{"formula": "CaMgPtGa", "sg": "Amm2", "xc": "r²SCAN", "ΔE_hull [meV/atom]": 24, "cohesive energy [eV/atom]": 3.86, "electronic density of states at the Fermi level N(EF) [per eV per atom]": 0.38, "bare linear specific-heat coefficient γb [mJ/(mol K²)]": 3.56, "ρ [g/cm³]": 6.60, "formation energy E_f calculated with spin–orbit coupling (SOC) [eV/atom]": -0.764}